Calculated properties

Crystal & Symmetry & Case & Functional & Remark & Result & observed \\
\hline
HgZn4STe4 & R3m & (11-20) surface, 8.5 Å film & EV93 & - & E_vac − E_VBM 4.97 eV & - \\
LaPt2ZnGa & No. 119 & - & r²SCAN & - & R at λ = 450 nm 43 %; R at λ = 550 nm 40 %; R at λ = 633 nm 64 %; R at λ = 650 nm 66 % & - \\
La2GeMoO8 & No. 82 & - & r²SCAN & - & B/G 3.99; speed of longitudinal sound waves 5.50 km/s; transverse acoustic velocity 2.38 km/s; average speed of sound 2.69 km/s; ΘD 335 K; κL,min 1.0 W m⁻¹ K⁻¹ & - \\
La2CoCuAu & No. 63 & - & r²SCAN & - & mean-field critical temperature 1220 K; Curie-Weiss temperature θCW 1220 K; width of the magnon spectrum 1110 meV & - \\
Sr8In2Sn & No. 71 & - & r²SCAN & - & Bader partial charge averaged over Sr sites 1.07 e; Bader partial charge averaged over In sites -2.94 e; Bader partial charge averaged over Sn sites -2.68 e & - \\
calcium silicon nitride & No. 122 & - & HSE06 & - & theoretical E_gap 5.40 eV & CaSiN2 (orthorhombic, Pbca): optical gap 4.16 eV (approximate value, diffuse reflection spectrum) \\
Sc2Zn2Ga & No. 65 & - & r²SCAN & - & 11 component of the elastic stiffness tensor in Voigt notation 178 GPa; 12 component of the elastic stiffness tensor in Voigt notation 57.2 GPa; 13 component of the elastic stiffness tensor in Voigt notation 51.7 GPa; 22 component of the elastic stiffness tensor in Voigt notation 147 GPa; 23 component of the elastic stiffness tensor in Voigt notation 58.7 GPa; 33 component of the elastic stiffness tensor in Voigt notation 113 GPa & - \\
CaAg2Au4Ge & No. 166 & - & r²SCAN & - & energy width ΔE of the hyperbolic window 0.00 eV; mean imaginary dielectric constant ε₂ due to interband transitions at wavelengths of 800 to 2500 nm 45 & - \\
Cu2InAlSeS3 & No. 1 & at 300 K & r²SCAN & - & Λ_median of heat-carrying phonons 170 nm; median group velocity vg of the heat carriers 2.6 km/s; median phonon scattering time for heat-carrying modes 57 ps & - \\
C11H10Cu2I2N2S & No. 2 & H-site vacancy, site 2i at 0.02 0.3 0.03, in equilibrium with the phases into which the crystal would decompose & r²SCAN+rVV10 with HSE06 band edges & further charges may be stable & defect formation enthalpy with the Fermi energy at midgap 2.12 eV & - \\
YAuZnGa2 & No. 119 & - & r²SCAN & metallic, and in good metals electrons carry most of the heat & B/G 2.53; speed of longitudinal sound waves 4.16 km/s; transverse acoustic velocity 2.11 km/s; average speed of sound 2.37 km/s; ΘD 266 K; κL,min 0.66 W m⁻¹ K⁻¹ & - \\
MnCo5 & No. 65 & - & r²SCAN+SOC & - & μ₀M_spin 2.20 T & - \\
hexagonal tantalum diboride(10-11) surface & - & - & r²SCAN & - & surface energy σ 1.51 J m⁻² & - \\
Rh5Zn2SnB2 & No. 127 & - & r²SCAN & - & electric field gradient Vzz at Zn 1.43 ×10²¹ V/m²; Zn quadrupolar asymmetry parameter ηQ 0.79; magnitude of e²qQ/h at the Zn site 4.22 MHz; highest pure quadrupole resonance frequency of zinc 1.16 MHz; electric field gradient Vzz at Sn 11.2 ×10²¹ V/m²; Sn quadrupolar asymmetry parameter ηQ 0.00 & - \\
Cr2MoO8 & No. 35 & - & r²SCAN+U+rVV10 & - & exfoliation energy per unit area 18.7 meV/Å^2; layer exfoliation energy (ΔE_exf) 57 meV atom⁻¹; exfoliation energy of the unrelaxed monolayer 26.6 meV/Å^2; work function difference ΔΦ between the two faces of the monolayer 1.02 eV; single-layer thickness (outermost atoms, center to center) 2.72 Å & - \\
Co4AlSe8 & No. 216 & - & r²SCAN & - & electric field gradient Vzz at Co -1.70 ×10²¹ V/m²; Co quadrupolar asymmetry parameter ηQ 0.00; magnitude of e²qQ/h at the Co site 17.3 MHz; highest pure quadrupole resonance frequency of cobalt 3.70 MHz; electric field gradient Vzz at Al 0.00 ×10²¹ V/m² & - \\
CaRh2Si2 & No. 139 & - & r²SCAN+SOC & The undoped crystal's own electrons and holes change the coefficient by 10 μV/K or more up to 10²¹ per cm³ at 300 K, up to 10²¹ at 600 K and up to 10²¹ at 900 K, and the second set's often at heavier doping and lower temperature too. Those values hang on the overlap, and on giving electrons and holes the same relaxation time. HSE06 gives these bands no gap & ratio of electrical conductivity to relaxation time at 300 K without doping 430 ×10¹⁸ per Ω m s; ratio of electrical conductivity to relaxation time at 600 K without doping 430 ×10¹⁸ per Ω m s; ratio of electrical conductivity to relaxation time at 900 K without doping 430 ×10¹⁸ per Ω m s & - \\
AcB12H12 & No. 159 & - & HSE06 & - & theoretical single-spin-channel band gap 6.73 eV & - \\
amorphous Ca70La30 & - & - & r²SCAN & a learned potential made the glass; some cells are partly ordered & harmonic cV at 500 K 0.355 J g⁻¹ K⁻¹; harmonic cV at 600 K 0.356 J g⁻¹ K⁻¹ & - \\
calciotantite (CaTa4O11) & - & - & r²SCAN+rVV10 & - & ρ 7.63 g/cc; signed distance to the hull of all other phases (positive above) -7 meV atom⁻¹; cohesive energy per atom 7.44 eV/atom & density 7.54 g/cm³ (calciotantite) \\
MgCdTeSe & No. 9 & - & r²SCAN and r²SCAN+rVV10 & signs depend on the cell's orientation & lattice contribution to the linear electro-optic coefficient r23 0.64 pm/V; lattice contribution to the linear electro-optic coefficient r13 -0.62 pm/V; lattice contribution to the linear electro-optic coefficient r42 0.37 pm/V; lattice contribution to the linear electro-optic coefficient r51 -0.35 pm/V; lattice contribution to the linear electro-optic coefficient r53 0.14 pm/V; lattice contribution to the linear electro-optic coefficient r11 0.08 pm/V & - \\
Ge3Si13 & No. 1 & - & r²SCAN & signs depend on the cell's orientation & Pockels coefficient r42 0.00 pm/V; Pockels coefficient r63 0.00 pm/V; Pockels coefficient r23 0.00 pm/V; Pockels coefficient r32 0.00 pm/V; Pockels coefficient r52 0.00 pm/V; Pockels coefficient r41 0.00 pm/V & - \\
hexagonal Zr(10-10)/columbite-type CaNb2O6(110) interface & - & - & r²SCAN+rVV10 & this method failed a lab check: work of separation & separation work 2.42 J m⁻² & - \\
RbKGa2Pb2 & No. 99 & - & HSE06 & - & theoretical E_gap 0.00 eV & - \\